formula, symmetry, functional, result
Mg₂Ga₂Se₃Te₂, P3̄m1, rev-vdW-DF2, unit cell volume (9 atoms) 235.9 Å³; volume per atom 26.21 Å³
LiMgCu, I4mm, DFT-r2SCAN, volume of the unit cell (6 atoms) 93.24 Å³; volume per atom 15.54 Å³
La(CO3)F, P-62c, DFT-r2SCAN, volume of the unit cell 439.2 Å³; number of formula units Z 6; volume per atom 12.20 Å³
L10 TiRh, -, SCAN, volume of the conventional unit cell 29.10 Å³; number of formula units Z 1; volume per atom 14.55 Å³
Rb2MoCl6, Fm-3m, PET-OMat-S (machine-learned potential), cell volume 1082 Å³; number of atoms in the cell 36
RuNiAg₂, R3m, MACE-MPA-0 (machine-learned potential), volume of the unit cell (hexagonal axes) 181.7 Å³; number of atoms in the cell 12
orthorhombic AgInS₂, -, DFT-HSE06, conventional cell volume 397.3 Å³; number of atoms in the cell 16; volume per atom 24.83 Å³
SrZrF₆, Cmme, PBE0, cell volume 443.8 Å³; number of formula units Z 4
Y3ZnIn2, P4/mmm, DFT-r2SCAN, unit cell volume 150.9 Å³; number of atoms in the cell 6
cubic CsO₄Cl, -, DFT-PBE, volume of the conventional unit cell 528.0 Å³; number of formula units Z 4; volume per atom 22.00 Å³
TaZr₂C₂N, P3m1, PET-OMAD-S (machine-learned potential), cell volume (Z = 1) 70.94 Å³
NaGaO₂, I4̄2d, DFT (LDA), conventional cell volume (16 atoms) 197.6 Å³
Sc6RuIr4, Immm, r2SCAN+SOC, cell volume 391.2 Å³; number of atoms in the cell 22
W5B18P, P3m1, DFT-r2SCAN, cell volume V 222.0 Å³; number of atoms in the cell 24
LiSc2Pt, Fm-3m, WC, unit cell volume 279.0 Å³; number of atoms in the cell 16; volume per atom 17.44 Å³
Nb₂Ru₃Co, R3̄m, DFT-r2SCAN, "volume of the unit cell (hexagonal axes, 18 atoms) 264.3 Å³; volume per atom 14.68 Å³"
MgPt₃Se₈, R3̄m, HSE06+D3(BJ), "volume of the conventional unit cell (hexagonal axes, 36 atoms) 740.7 Å³"
TlCrCl₃, P3₁21, r2SCAN+U, conventional cell volume 372.4 Å³; number of atoms in the cell 15
Sr2OBr2, Cmmm, DFT-r2SCAN, unit cell volume (Z = 2) 267.4 Å³
IrInAs, F4̄3m, DFT-PBE, conventional cell volume (12 atoms) 242.0 Å³; volume per atom 20.17 Å³
Fe₃Ru₄Si, I4/mmm, DFT-r2SCAN, unit-cell volume (16 atoms) 204.8 Å³
Nd₂Co₂Al, Immm, DFT-r2SCAN, unit cell volume (10 atoms) 205.4 Å³
ordered In₀.₅Al₀.₅Sb, R3m, DFT-PBEsol, "unit cell volume (hexagonal axes, 12 atoms) 382.5 Å³"
Ga₃As₂P, Imm2, DFT-HSE06, unit-cell volume 264.5 Å³; number of atoms in the cell 12